DFT results

Ni2HgAl3 (R-3m) by DFT (r2SCAN) => share of the positive part of the expansion at 300 K that modes with a negative Grüneisen parameter cancel, by r2SCAN 0.00 %, mean linear thermal expansion at 300 K in the full quasi-harmonic approximation by r2SCAN 12.4 10⁻⁶/K
orthorhombic Ca2Si by DFT (r2SCAN) => share of the positive part of the expansion at 300 K that modes with a negative Grüneisen parameter cancel, by r2SCAN 3 %, mean linear thermal expansion at 300 K in the full quasi-harmonic approximation by r2SCAN 15.3 10⁻⁶/K, product of Young's modulus and the square of r2SCAN's mean linear expansion at 300 K 12.7 J/(m³ K²)